With MACE-MPA-0 (machine-learned potential), we obtain for WRu2Ga [P4/mmm] a unit cell volume of 57.62 Å³, a number of atoms in the cell of 4 and a volume per atom of 14.41 Å³.